| Formula | Symmetry | Theory | Result |
|---|---|---|---|
| ZnLaMg₂P₃ | P6₃/mmc, hexagonal | r2SCAN | cell volume V 317.1 Å³; number of formula units Z 2; volume per atom 22.65 Å³ |
| In₂AsBi | I4̄2d, tetragonal | GAM | volume of the conventional unit cell 591.1 Å³; number of formula units Z 4; volume per atom 36.94 Å³ |